YGe2 (#139)
functional: PET-OMAD-S (machine-learned potential)
unit-cell volume (Z = 2): 121.3 Å³
volume per atom: 20.22 Å³

YNiC2 (Amm2)
functional: PET-OMat-S (machine-learned potential)
unit cell volume: 97.49 Å³
number of atoms in the cell: 8